DFT results

Sc2Co2Ga (#71) by DFT (r2SCAN) -> C11 194 GPa, C12 90.2 GPa, C13 88.2 GPa, C22 218 GPa, C23 59.4 GPa, C33 163 GPa
AlInGaBSb3As (#6) by hybrid DFT (HSE06) -> enthalpy of formation 0.01 eV atom⁻¹
Cu2SiSe2S (#36) by DFT (r2SCAN) -> NN Si–S separation 2.21 Å, NN Si–Se separation 2.25 Å, NN Cu–S separation 2.27 Å
Y5Co2O12 (#1), (0 1 0)-oriented surface, top layer 2 Y, then 4 O by r²SCAN+U -> displacement of surface yttrium atoms away from the middle of the slab -0.26 Å